Computed values

Q: What does DFT-r2SCAN give for Na2Si3O7 [P21/c]?
A: The elastic shear modulus is 30.6 GPa, the Young's modulus is 77.8 GPa, the Poisson's ratio is 0.27, the ρ is 2.49 g/cc, the bulk modulus B is 55.9 GPa and the elastic anisotropy index Aᵁ is 0.41.

Q: What does r2SCAN+U give for orthorhombic barium calcium iron oxide (BaCaFe<sub>4</sub>O<sub>7</sub>) [Pna2<sub>1</sub>]?
A: The elastic shear modulus is 33 GPa and the Young's modulus is 90 GPa.

Task: estimate the r2SCAN+rVV10 result for hexagonal Ca<sub>3</sub>As<sub>2</sub>P [P-62m].
Answer: elastic shear modulus 35.1 GPa, Young's modulus 86.5 GPa, Poisson's ratio 0.23, ρ 3.30 g/cc, bulk modulus B 54.2 GPa and elastic anisotropy index Aᵁ 0.07

Q: What does DFT-r2SCAN give for tetragonal intermetallic Zr<sub>5</sub>Mn<sub>4</sub>Fe [P4/mmm]?
A: The elastic shear modulus is 31.7 GPa, the Young's modulus is 84.1 GPa, the Poisson's ratio is 0.33, the ρ is 6.54 g/cc, the bulk modulus B is 79.3 GPa and the elastic anisotropy index Aᵁ is 0.96.

Q: What does r2SCAN+rVV10 give for rhombohedral barium scandium telluride (BaScTe<sub>2</sub>) [R-3m]?
A: The elastic shear modulus is 27.4 GPa, the Young's modulus is 69.2 GPa, the Poisson's ratio is 0.26, the ρ is 5.60 g/cc, the bulk modulus B is 48.1 GPa and the elastic anisotropy index Aᵁ is 1.8.

Q: What does DFT-r2SCAN give for trigonal CaGeN [P-3m1]?
A: The elastic shear modulus is 42 GPa and the Young's modulus is 106 GPa.

Task: estimate the r2SCAN+rVV10 result for monoclinic Cs<sub>2</sub>Mg(SCN)<sub>4</sub>·2H<sub>2</sub>O [C2/c].
Answer: elastic shear modulus 8.3 GPa, Young's modulus 21.9 GPa, Poisson's ratio 0.31, ρ 2.58 g/cc, bulk modulus B 19.1 GPa and elastic anisotropy index Aᵁ 2.5

Q: What does DFT-r2SCAN give for orthorhombic lanthanum platinum germanide (La<sub>2</sub>Pt<sub>8</sub>Ge) [Amm2]?
A: The elastic shear modulus is 58.0 GPa, the Young's modulus is 156 GPa, the Poisson's ratio is 0.35, the ρ is 15.2 g/cc, the bulk modulus B is 171 GPa and the elastic anisotropy index Aᵁ is 0.18.

Task: estimate the DFT-r2SCAN result for Ca4TlSn3 [P4/mmm].
Answer: elastic shear modulus 12 GPa and Young's modulus 33 GPa

Q: What does r2SCAN+rVV10 give for rhombohedral intermetallic Sr<sub>2</sub>PtGa [R3m]?
A: The elastic shear modulus is 7.7 GPa, the Young's modulus is 21.0 GPa, the Poisson's ratio is 0.37, the ρ is 5.49 g/cc, the bulk modulus B is 23.1 GPa and the elastic anisotropy index Aᵁ is 2.3.

Task: estimate the r2SCAN+rVV10 result for trigonal intermetallic NiAuIn<sub>3</sub> [P3m1].
Answer: elastic shear modulus 34 GPa and Young's modulus 91 GPa

Q: What does DFT-r2SCAN give for normal spinel Mg2SnO4 [Fd-3m]?
A: The elastic shear modulus is 73.0 GPa, the Young's modulus is 190 GPa, the Poisson's ratio is 0.30, the ρ is 4.88 g/cc, the bulk modulus B is 158 GPa and the elastic anisotropy index Aᵁ is 1.1.
Experimentally, it has a density of 4.74 g/cm³.

Q: What does DFT-r2SCAN give for Sr2Bi2ZnTi3O12 [Cm]?
A: The elastic shear modulus is 36 GPa and the Young's modulus is 92 GPa.

Q: What does DFT-r2SCAN give for monoclinic K<sub>4</sub>P<sub>2</sub>O<sub>6</sub>·4H<sub>2</sub>O [Cc]?
A: The elastic shear modulus is 13.4 GPa, the Young's modulus is 35.6 GPa, the Poisson's ratio is 0.33, the ρ is 2.20 g/cc, the bulk modulus B is 33.8 GPa and the elastic anisotropy index Aᵁ is 0.93.

Task: estimate the DFT-r2SCAN result for cubic KSbO3-type silver bismuthate.
Answer: elastic shear modulus 18 GPa and Young's modulus 50 GPa

Task: estimate the DFT-r2SCAN result for akimotoite (MgSiO3) [R-3].
Answer: elastic shear modulus 134 GPa and Young's modulus 332 GPa
Experiment gives MgSiO3 (R-3) a shear modulus of 132 GPa (ilmenite, 298 K, Voigt-Reuss-Hill average). Experiment gives MgSiO3 (phase not stated) a Young's modulus of 90 GPa (ceramic).